DFT results

| Crystal | Symmetry | System | Method | Lattice contribution to the thermal conductivity along a within one grain of size 100 nm [W/mK] | b-axis lattice thermal conductivity of a single 100 nm grain [W/mK] | c-axis lattice thermal conductivity of a single 100 nm grain [W/mK] |
|---|---|---|---|---|---|---|
| rorisite (CaClF) | P4/nmm | at 300 K | r2SCAN | 4.0 | 4.0 | 1.8 |
| CsScGeS3 | #11 | T = 600 K | r2SCAN+rVV10 | 0.47 | 1.4 | 0.54 |
| SrHfO3 | R-3 | at 600 K | r2SCAN | 3.1 | 3.1 | 2.1 |
| LiCaAs | Pnma | at 600 K | r2SCAN | 2.2 | 2.5 | 1.7 |